Rb2EuCl4 in I4/mmm, 151Eu Mössbauer spectrum; r²SCAN+rVV10; δIS (Eu, rel. to EuF₃): -12.8 mm/s; e²qQ for Eu: -3.37 mm/s; Vzz(Eu): -2.68 ×10²¹ V/m²; η of the EFG at Eu: 0.00
Al₄EuIrSi₂ in P4/mmm, 151Eu Mössbauer effect; r2SCAN; δIS (Eu, rel. to EuF₃): -10.0 mm/s; e²qQ for Eu: 8.17 mm/s; Vzz(Eu): 6.50 ×10²¹ V/m²; η of the EFG at Eu: 0.00
EuF₈Li₂Y in I4̄, 151Eu Mössbauer effect; r2SCAN; δIS (Eu, rel. to EuF₃): 2.0 mm/s
CaEu2Ag3Pb3 in P-6m2, 151Eu Mössbauer spectrum; r2SCAN; δIS (Eu, rel. to EuF₃): -9.8 mm/s; e²qQ for Eu: 1.42 mm/s; Vzz(Eu): 1.13 ×10²¹ V/m²; η of the EFG at Eu: 0.01